Simulation summary

1. orthorhombic LaGaO3 (space group Pnma), on the r2SCAN structure: r2SCAN with independent particles and HSE06's gap, where absorption reaches 1 per μm (remark: by direct transitions alone, 0.17 eV above the indirect gap) calculated Eg (optical) 5.59 eV; vs expt.: band gap 4.4 eV (orthorhombic perovskite)